{"compound": "SnPbSi6", "space_group": "P-42m, #111", "method": "GFN1-xTB (tight binding)", "Voigt–Reuss–Hill shear modulus [GPa]": 28.62, "Hill-averaged Young's modulus [GPa]": 75.87, "elastic constant C11 [GPa]": 99.41, "elastic constant C12 [GPa]": 57.83, "elastic constant C13 [GPa]": 58.07, "elastic constant C33 [GPa]": 106.2}
{"compound": "Mg2ZnN2", "space_group": "I4/mmm, #139", "method": "r2SCAN", "Zn 3d orbital occupancy per atom": 9.9, "centre of gravity of the occupied Zn 3d states with respect to the top of the valence band [eV]": -7.44, "N 2p orbital occupancy per atom": 4.9, "centre of gravity of the occupied N 2p states with respect to the top of the valence band [eV]": -2.51}
{"compound": "SmMn6Sn6", "space_group": "P6/mmm, #191", "method": "r2SCAN", "DOS at the Fermi level [per eV per atom]": 0.55}
{"compound": "sulvanite Cu3NbSe4", "space_group": "P-43m", "system": "at 300 K", "method": "r2SCAN", "phonon frequency below which 50% of the heat is carried [1/cm]": 29, "phonon frequency below which 90% of the heat is carried [1/cm]": 71}
{"compound": "LaZrSe3", "space_group": "Cmcm, #63", "method": "r2SCAN+rVV10", "second-order elastic constant C44 [GPa]": 23.7, "second-order elastic constant C55 [GPa]": 46.1, "second-order elastic constant C66 [GPa]": 59.3}
{"compound": "monolayer InSe on Ag(110)", "method": "r2SCAN+rVV10", "unrelaxed work of separation W_sep [J m-2]": 0.606, "vertical separation dz at the interface [Å]": 2.493, "contact work function [eV]": 4.175}
{"compound": "cubic ZnSe(110) grown on tetragonal CdSnP2(110)", "method": "r2SCAN+rVV10", "interfacial work of separation [J m-2]": 1.30, "minimum atom–atom distance between film and substrate [Å]": 2.31, "interface dipole potential [eV]": 0.0872}
{"compound": "FeSi-type MnSi", "method": "r2SCAN", "volumetric mass density [g/cm3]": 5.83, "energy above the lowest-energy combination of other phases [meV/atom]": -11, "cohesive energy [eV/atom]": 4.28, "DOS at the Fermi level [per eV per atom]": 0.25, "experiment": "density = 5.85 g/cm³ (X-ray)"}
{"compound": "Ca2Zn3Ga5", "space_group": "P-4m2, #115", "method": "r2SCAN", "imaginary part of the dielectric constant due to interband transitions at 0.5 eV": 32, "imaginary part of the dielectric constant due to interband transitions at 0.75 eV": 26, "imaginary part of the dielectric constant due to interband transitions at 1 eV": 28, "imaginary part of the dielectric constant due to interband transitions at 1.25 eV": 23, "imaginary part of the dielectric constant due to interband transitions at 1.5 eV": 16, "imaginary part of the dielectric constant due to interband transitions at 2 eV": 32}
{"compound": "K6Co2O5", "space_group": "P42/mnm", "method": "r2SCAN+U", "remark": "has imaginary modes", "frequency of the most unstable phonon mode [1/cm]": -30, "maximum phonon frequency [1/cm]": 671, "frequency of the uppermost LO branch as q → 0 [1/cm]": 669}
{"compound": "Cd2HgZn2Te5", "space_group": "R3m", "method": "HSE12", "calculated minimum direct band gap [eV]": 1.406}
{"compound": "Ba9Pb3N2", "space_group": "P-3m1", "method": "r2SCAN", "EFG tensor eigenvalue Vzz for N [×10²¹ V/m²]": 0.08, "asymmetry parameter of the electric field gradient at N": 0.00, "size of the N NMR quadrupolar coupling CQ [MHz]": 0.037, "highest nuclear quadrupole resonance frequency of nitrogen [MHz]": 0.028}